Calculated properties

At the PBEsol level, NbTiN2 [Pmc21] shows a volume of the conventional unit cell (8 atoms) of 80.70 Å³ and a volume per atom of 10.09 Å³. According to PBE, Ba2Hf2Bi3Br3 [P-6m2] has a conventional cell volume (Z = 1) of 345.9 Å³ and a volume per atom of 34.59 Å³. According to LDA, Sc2SeS [R3m] has a volume of the conventional unit cell (hexagonal axes) of 213.1 Å³, a number of atoms in the cell of 12 and a volume per atom of 17.76 Å³. At the GFN1-xTB (tight binding) level, TiMoS4 [P-6m2] (remark: doubtful: it relaxed to a cell whose proportions differ from the given one's by over 8%) shows a unit cell volume of 105.7 Å³, a number of atoms in the cell of 6 and a volume per atom of 17.61 Å³. At the SG4 level, Ti3B4 [Immm] shows a cell volume of 133.2 Å³ and a number of atoms in the cell of 14. According to PET-OMAD-S (machine-learned potential), Cs2O [Fm-3m] has a cell volume V of 348.6 Å³ and a number of atoms in the cell of 12. According to r2SCAN, V7Al3 [Cm] has a unit cell volume (Z = 4) of 572.8 Å³. According to r2SCAN, La2Pt4InSn3 [P-4m2] has a cell volume V (10 atoms) of 227.6 Å³. According to PBEsol, UPb2 [Cmmm] has a unit cell volume (12 atoms) of 315.8 Å³. At the PBEsol level, Pb3Zn5S6Te2 [P3m1] shows a unit cell volume (Z = 1) of 416.9 Å³. At the SevenNet-l3i5 (machine-learned potential) level, reidite (ZrSiO4) [I41/a] shows a unit cell volume of 243.8 Å³ and a number of atoms in the cell of 24. At the PBE level, Ge5As3 [Pm-3m] shows a cell volume of 160.8 Å³, a number of atoms in the cell of 8 and a volume per atom of 20.10 Å³. According to PET-OMat-S (machine-learned potential), HfZr3Ni4Au2 [Amm2] has a cell volume V of 328.3 Å³, a number of atoms in the cell of 20 and a volume per atom of 16.41 Å³. According to r2SCAN+rVV10, Ag2CdSiTe3Se [Cm] has a volume of the conventional unit cell of 471.7 Å³, a number of formula units Z of 2 and a volume per atom of 29.48 Å³. At the HSE06+D3 level, GaSeCl [Pca21] shows a volume of the unit cell (Z = 4) of 301.6 Å³. According to r2SCAN+D3(BJ)-ATM, VNbO4 [I41/a] has a unit cell volume of 240.5 Å³, a number of formula units Z of 4 and a volume per atom of 10.02 Å³. At the PBE level, hexagonal lithium peroxide shows a cell volume of 66.68 Å³ and a number of atoms in the cell of 8. According to r2SCAN, WFe3Si2 [P4/mmm] has a cell volume V of 66.26 Å³, a number of atoms in the cell of 6 and a volume per atom of 11.04 Å³. According to r2SCAN, rock-salt indium arsenide [Fm-3m] has a unit cell volume of 183.5 Å³ and a number of atoms in the cell of 8. At the LDA level, arsenic triselenide [P-3m1] shows a unit cell volume of 110.4 Å³, a number of formula units Z of 1 and a volume per atom of 22.08 Å³. According to PBEsol, SrTiN2 [P4/nmm] has a unit cell volume (8 atoms) of 113.6 Å³. At the PET-OMat-S (machine-learned potential) level, Zr2GaSeS3 [C2/m] shows a cell volume V of 690.0 Å³ and a number of formula units Z of 4. According to PBEsol, As2GeO5 [Cmc21] (remark: doubtful: two programs disagree under PBEsol) has a unit cell volume of 452.4 Å³ and a number of atoms in the cell of 32. At the r2SCAN level, post-perovskite CaRhO3 shows a conventional cell volume of 221.6 Å³ and a number of atoms in the cell of 20.